First-principles data

PBEsol run on HfTiCu [I4mm] finished: formation enthalpy = -0.13 eV atom⁻¹
r2SCAN+U run on NbWO5 [C2/c] finished: electric field gradient Vzz at Nb = 16.6 ×10²¹ V/m², EFG asymmetry parameter η at the Nb site = 0.49, abs(CQ) for Nb = 129 MHz, frequency of the uppermost Nb NQR line = 21.0 MHz, electric field gradient Vzz at W = 24.7 ×10²¹ V/m², EFG asymmetry parameter η at the W site = 0.51
r²SCAN run on Y2MnAgC [P4/mmm] finished: Neel temperature = 890 K, TMF = 1320 K, magnon bandwidth = 382 meV, highest magnon speed = 75 km s⁻¹
HSE06 run on ordered Ga0.5Al1.5O3 [P-1] finished: formation enthalpy = -2.84 eV atom⁻¹
r2SCAN+U run on Cs5NiO4 [Pbca] finished: average volume per atom = 27.6 Å³/atom
r²SCAN run on VMn2Fe(331) surface [Fm-3m] finished: γ_surf = 2.16 J/m²
r²SCAN run on Mg3Pd7P4 [C2/m] finished: average volume per atom = 15.6 Å³/atom
r²SCAN run on HoMn6Sn6 [P6/mmm] (remark: 4f levels left out) finished: Fermi-level density of states g(EF) in the presence of SOC = 0.52 per eV per atom